Calculated properties

Rh3Zn in C2/m / r²SCAN / unscreened plasma energy of free electrons 5.76 eV / least unscreened plasma energy over polarisations 3.72 eV / lowest plasmon 23.62 eV / plasmonic quality −ε1/ε2 at 633 nm 0.56 / sunlight absorbed by an opaque piece 26 % / daylight through a 10 nm film 14 %
ScZrCu3 in C2/m / r²SCAN / reflectance (450 nm) 48 % / reflectance (550 nm) 50 % / reflectance (633 nm) 56 % / reflectance (650 nm) 57 %
Sr2ZnCdO2S2 in Cm / r²SCAN+D3(BJ) (remark: doubtful: it includes the strain energy of another functional's geometry) / formation energy -2.0 eV per atom
MgHg2Te3 in Imm2 / r²SCAN+rVV10 / volume 34 Å³ per atom
Hg3VSe2F6 in C2/m / r²SCAN+U+rVV10 / magnetisation 0.056 T
Mg2Au4ZnIn in R-3m / r²SCAN / colour CIELAB (L*) 93 / colour CIELAB (a*) -2 / colour CIELAB (b*) -1 / colour CIELAB (C*) 2
Ir2Si in Pnma / PBEsol + SOC / superconducting gap 0.072 meV / London penetration depth 87 nm / coherence length 570 nm / Sommerfeld coefficient with phonon enhancement 4.8 mJ/(K² mol of formula units) / states of both spins at Fermi level 0.48 per eV per atom / plasma energy 2.7 eV
TlSrCeCl6 in P-31c / r²SCAN+U / site moments (Ce) 0.99 μB